Calculated properties

When double perovskite Ba2MgWO6 in Fm-3m is calculated with r2SCANh, the static dielectric constant is 20.4. As measured, it has a static permittivity of 20 (perovskite, ceramic, microwave frequency).
When Fm-3m CaTe(100) with a Pa-3 MgSe₂(100) overlayer is calculated with r2SCAN+rVV10, the work of separation is 0.76 J/m², the shortest distance across is 2.89 Å and the interface dipole is 0.90 eV.